First-principles data

compound	symmetry	functional	conventional cell volume [Å³]	number of formula units Z
Al<sub>6</sub>GaNAs<sub>6</sub>	#8	DFT-r2SCAN	575.3	2